First-principles data

Calculations on SnHgCu₂Te₂Se₂ in Fmm2 with r2SCAN+rVV10 yield a Se-4p N(EF) per eV per Se atom of 0.034. With RPA@r2SCAN, we obtain for PdMg₂H₄ in I4/mmm an E_f of -0.22 eV atom⁻¹. With r2SCAN meta-GGA, we obtain for MnCa₂O₄ in I4/mmm a maximum magnetic moment on an individual atom of 2.36 Bohr magnetons, a μ0M of 0.00 T and an energy change from FM to the most stable non-FM ordering of -87 meV per magnetic atom. Experiment gives it an ordered moment of 2 μB (tetragonal, for Mn, 4.2 K). With HSE06 hybrid DFT, we obtain for cubic Mn₃B₇O₁₃I boracite a high-frequency dielectric constant ε∞ of 3.43, a RI of 1.85, a birefringence Δn of 0.000, a reflectance R (hν < Eg) of 0.089 and an electronic polarizability volume of 25.0 Å³ per formula unit. With r2SCAN shifted to the HSE06 gap + spin-orbit coupling, we obtain for AgBiO(SeO4) in C2/c a theoretical energy difference ΔE (absorption onset minus band gap) of 0.15 eV, a photon energy hν at the 10 per micron onset of direct absorption of 2.05 eV and an ideal solar cell efficiency for a 0.5 μm thick absorber with direct absorption only of 26.0 %. With r2SCAN with HSE06 band edges, we obtain for a Si atom occupying a Ga lattice site (Si_Ga) in wurtzite GaAs in P6₃mc (under the most favorable growth conditions for the defect) a formation energy (charge +1, Fermi level at VBM) of -0.18 eV, a formation energy (charge 0, Fermi level at VBM) of 1.15 eV and a formation energy (charge -1, Fermi level at VBM) of 2.90 eV. With r2SCAN meta-GGA, we obtain for YAg4Au in F-43m a theoretical Eg^SOC of 0.00 eV. Calculations on the (101̄0) theta-Ni₂Si surface in P6₃/mmc (terminated by a half-occupied layer of Ni, with NiSi beneath) with r2SCAN meta-GGA yield a workfunction of 4.96 eV. Experiment gives Ni2Si (Pnma) a work function of 4.94 eV. Calculations on Cu₂AgNi in P2/m (+2% isotropic strain within the (100) plane) with EAM (force field) yield a V/N of 13.6 A^3/atom. With DFT (PBEsol), we obtain for a neutral Pt vacancy (V_Pt) (next to 10 Pt and 2 Sc) in Pt₇Sc in Fm3̄m (supercell of 32 atoms, under platinum-rich conditions) a defect formation energy of 1.44 eV. Calculations on CoLaSi₂ in Cmcm with r2SCAN meta-GGA yield a V/N of 17.9 A^3/atom. With Stillinger-Weber (force field), we obtain for Hg₈SeTe₇ in P4̄2m a Voigt–Reuss–Hill shear modulus of 14.82 GPa, an isotropic Young's modulus in the Voigt–Reuss–Hill (VRH) scheme of 39.90 GPa, an elastic stiffness coefficient c11 of 58.10 GPa, an elastic stiffness coefficient c12 of 35.96 GPa, an elastic stiffness coefficient c13 of 35.97 GPa and an elastic stiffness coefficient c33 of 58.03 GPa. Calculations on a sheet of Y2CI2 in R-3m (1 layer) with PET-OMAD-S+D3(BJ) (machine-learned potential) yield a cleavage energy of 0.52 J m⁻². Calculations on HfNpK₂O₆ in Fm3̄m with r2SCAN+U yield a potassium electric field gradient (Vzz) of 0.00 ×10²¹ V/m², a neptunium electric field gradient (Vzz) of 0.00 ×10²¹ V/m², a hafnium electric field gradient (Vzz) of 0.00 ×10²¹ V/m², an oxygen electric field gradient (Vzz) of 3.08 ×10²¹ V/m², an EFG asymmetry (O) of 0.00 and a magnitude of CQ(O) of 1.91 MHz. Calculations on the (10-12) surface of Sc5Pb3 in P63/mcm with r2SCAN+rVV10 yield a surface formation energy of 1.22 J m⁻². Calculations on NiY₆Si₂S₁₄ in P3 with r2SCAN meta-GGA yield a net magnetic moment μ of 0.09 μB per atom. With r2SCAN meta-GGA, we obtain for Mn₂VAs₄ in C2/m a worst-axis ρ0λ of 97.5 ×10⁻¹⁶ Ω m². Calculations on AgBaO₂ in P4/mmm with r2SCAN meta-GGA yield an Ag-4d N(EF) per eV per Ag atom of 0.21, a Ba-5d N(EF) per eV per Ba atom of 0.006 and an O-2p N(EF) per eV per O atom of 0.15. With PBEsol + spin-orbit coupling, we obtain for Sn₃Zr₅N in P6₃/mcm a superconducting Tc (mu* = 0.10) of 0.37 K and a superconducting Tc (mu* = 0.16) of 0.00 K. With HISS, we obtain for GaInTi₂ in P4/mmm a N(E) within ~0.2 eV of EF of 0.423 states/eV per atom and a mean Fermi velocity ⟨vF⟩ of 5.089 10⁵ m/s. With r2SCAN meta-GGA, we obtain for the (10-11) surface of Sr2Ca(PO4)2 in R-3m (ending in half a plane of Ca over Sr) a filled surface-state level above Ev of 0.31 eV and a mean of the two principal surface stresses (tension positive) of 0.4 N/m. Calculations on PbBa₂AsP in P2₁/m with r2SCAN+rVV10 yield an energy above the convex hull of 59 meV/atom, a cohesion energy of 3.82 eV atom⁻¹, a density ρ of 5.36 g/cm³ and a ΔEf with SOC of -0.972 eV atom⁻¹. Calculations on Y₃As₂Se in P3̄m1 with r2SCAN meta-GGA (remark: metallic, and in good metals electrons carry most of the heat) yield a bulk modulus divided by modulus of rigidity of 1.47, a longitudinal acoustic velocity of 5.24 km/s, a vt of 3.13 km/s, a Debye sound velocity vD of 3.46 km/s, a Debye temperature (ΘD) of 355 K and a minimum lattice thermal conductivity of 0.76 W/mK. Calculations on Cs2CrCl6 in P63mc with r2SCAN+U+rVV10 yield a μ0M of 0.092 T. Calculations on a-SiO₂ with a PtTi metal gate with r2SCAN meta-GGA (remark: a learned potential made the glass) yield an effective work function of 4.012 eV and an electrode work function (WF) after interface cleavage of 3.698 eV. With r2SCAN+rVV10, we obtain for RbMg3CdSb3 in Pmm2 a conduction-band effective mass along a of 0.19 m0, an effective mass of electrons along the crystallographic b axis of 0.26 m0 and an electron mass parallel to the c-axis of 1.4 m0. With r2SCAN+U+rVV10, we obtain for CrGe₂F₆ in C2/c (remark: has imaginary modes) a largest imaginary phonon frequency of -21 cm⁻¹, a phonon cutoff frequency of 610 cm⁻¹ and a maximum longitudinal phonon frequency at the Gamma point of 610 cm⁻¹. With DFT-LDA, we obtain for InAu2ZnAl in P3m1 a N(E) within ~0.2 eV of EF of 0.256 states/eV per atom. With HSE06 + spin-orbit coupling, we obtain for electrons in SrTi2O5 in C2 a thermoelectric power at 600 K and a carrier density of 1e+18 cm⁻³ of -596 uV/K, a thermoelectric power at 600 K and a carrier density of 1e+19 cm⁻³ of -398 uV/K, a thermoelectric power at 600 K and a carrier density of 1e+20 cm⁻³ of -208 uV/K and a thermoelectric power at 600 K and a carrier density of 1e+21 cm⁻³ of -67 uV/K. With r2SCAN meta-GGA, we obtain for Al₇AgSr₂ in P4̄m2 a minimum Al–Al interatomic distance of 2.64 Å, a NN Ag–Al separation of 2.66 Å and a NN Sr–Al separation of 3.37 Å. With rVV10, we obtain for Te₄SbAs₃I₄ in Cm (remark: doubtful) an electron effective mass m* of 0.22 m0. With PBEsol+DMFT, we obtain for PdAlSb in F-43m a maximum long-time d-shell magnetic moment in the paramagnetic phase of 0.005 Bohr magnetons, a highest instantaneous on-site magnetic moment of the d electrons of 0.714 Bohr magnetons and a mass enhancement factor of 1.007.